DFT results

## Ni₂TiO₄ (space group #227)
r2SCAN+U results
heat capacity at constant volume (50 K): 11.2 J/(mol K)
heat capacity at constant volume (100 K): 46.2 J/(mol K)
heat capacity at constant volume (200 K): 103.6 J/(mol K)
heat capacity at constant volume (298 K): 133.0 J/(mol K)
heat capacity at constant volume (600 K): 161.7 J/(mol K)
heat capacity at constant volume (1000 K): 169.4 J/(mol K)

## Zr5Ni4Al (space group P4/m)
DFT (r2SCAN) results
heat capacity at constant volume (50 K): 70 J/(mol K)
heat capacity at constant volume (100 K): 162 J/(mol K)
heat capacity at constant volume (200 K): 221 J/(mol K)
heat capacity at constant volume (298 K): 236 J/(mol K)
heat capacity at constant volume (600 K): 246 J/(mol K)
heat capacity at constant volume (1000 K): 248 J/(mol K)

## Cs₂V₄O₉ (space group #84)
r2SCAN+U results
heat capacity at constant volume (50 K): 75 J/(mol K)
heat capacity at constant volume (100 K): 141 J/(mol K)
heat capacity at constant volume (200 K): 231 J/(mol K)
heat capacity at constant volume (298 K): 282 J/(mol K)
heat capacity at constant volume (600 K): 342 J/(mol K)
heat capacity at constant volume (1000 K): 362 J/(mol K)

## wurtzite BeSe (space group #186)
DFT (r2SCAN) results
heat capacity at constant volume (50 K): 7.2 J/(mol K)
heat capacity at constant volume (100 K): 18.0 J/(mol K)
heat capacity at constant volume (200 K): 32.0 J/(mol K)
heat capacity at constant volume (298 K): 39.6 J/(mol K)
heat capacity at constant volume (600 K): 46.8 J/(mol K)
heat capacity at constant volume (1000 K): 48.8 J/(mol K)

## In₃AsP₂ (space group #9)
r2SCAN+rVV10 results
heat capacity at constant volume (50 K): 47.4 J/(mol K)
heat capacity at constant volume (100 K): 87.0 J/(mol K)
heat capacity at constant volume (200 K): 125.4 J/(mol K)
heat capacity at constant volume (298 K): 137.4 J/(mol K)
heat capacity at constant volume (600 K): 146.4 J/(mol K)
heat capacity at constant volume (1000 K): 148.2 J/(mol K)

## Mg₂MnAsO₆ (space group #1)
r2SCAN+U results
heat capacity at constant volume (50 K): 10 J/(mol K)
heat capacity at constant volume (100 K): 50 J/(mol K)
heat capacity at constant volume (200 K): 132 J/(mol K)
heat capacity at constant volume (298 K): 179 J/(mol K)
heat capacity at constant volume (600 K): 228 J/(mol K)
heat capacity at constant volume (1000 K): 241 J/(mol K)

## Mg2FePtO6 (space group R3)
r2SCAN+U results
heat capacity at constant volume (50 K): 16 J/(mol K)
heat capacity at constant volume (100 K): 61 J/(mol K)
heat capacity at constant volume (200 K): 145 J/(mol K)
heat capacity at constant volume (298 K): 189 J/(mol K)
heat capacity at constant volume (600 K): 231 J/(mol K)
heat capacity at constant volume (1000 K): 243 J/(mol K)

## Zn₈Se₇S (space group #216)
DFT (r2SCAN) results
heat capacity at constant volume (50 K): 126 J/(mol K)
heat capacity at constant volume (100 K): 258 J/(mol K)
heat capacity at constant volume (200 K): 352 J/(mol K)
heat capacity at constant volume (298 K): 376 J/(mol K)
heat capacity at constant volume (600 K): 394 J/(mol K)
heat capacity at constant volume (1000 K): 397 J/(mol K)

## Nb₂AlC MAX phase
DFT (r2SCAN) results
heat capacity at constant volume (50 K): 9.6 J/(mol K)
heat capacity at constant volume (100 K): 36.4 J/(mol K)
heat capacity at constant volume (200 K): 66.4 J/(mol K)
heat capacity at constant volume (298 K): 80.4 J/(mol K)
heat capacity at constant volume (600 K): 94.0 J/(mol K)
heat capacity at constant volume (1000 K): 97.6 J/(mol K)
experimental value: heat capacity 86 J/(mol K) (ceramic, 298 K)

## CoSnTeO6 (space group P-31c)
r2SCAN+U results
heat capacity at constant volume (50 K): 22.5 J/(mol K)
heat capacity at constant volume (100 K): 62.1 J/(mol K)
heat capacity at constant volume (200 K): 126.0 J/(mol K)
heat capacity at constant volume (298 K): 164.7 J/(mol K)
heat capacity at constant volume (600 K): 206.1 J/(mol K)
heat capacity at constant volume (1000 K): 217.8 J/(mol K)

## VSb₃(PO₄)₆ (space group #1)
r2SCAN+U results
heat capacity at constant volume (50 K): 71 J/(mol K)
heat capacity at constant volume (100 K): 204 J/(mol K)
heat capacity at constant volume (200 K): 411 J/(mol K)
heat capacity at constant volume (298 K): 537 J/(mol K)
heat capacity at constant volume (600 K): 724 J/(mol K)
heat capacity at constant volume (1000 K): 796 J/(mol K)

## Ag6ZrF12 (space group R-3)
DFT (r2SCAN) results
heat capacity at constant volume (50 K): 173 J/(mol K)
heat capacity at constant volume (100 K): 300 J/(mol K)
heat capacity at constant volume (200 K): 401 J/(mol K)
heat capacity at constant volume (298 K): 435 J/(mol K)
heat capacity at constant volume (600 K): 464 J/(mol K)
heat capacity at constant volume (1000 K): 469 J/(mol K)